DFT-r2SCAN gives ZnRhZrSc [P4mm, tetragonal] a plasma frequency of 3.82 eV, a root-mean-square Fermi velocity of 4.03 ×10⁵ m/s, a bulk resistivity × electron mean free path of 15.6 ×10⁻¹⁶ Ω m², a lowest free-carrier plasma energy of 3.14 eV, an ωp,max of 4.11 eV and a ρλ product along the best axis of 13.9 ×10⁻¹⁶ Ω m².
DFT-r2SCAN gives AlLaSi [P-6m2, hexagonal] a volume per atom of 23.1 Å^3/atom.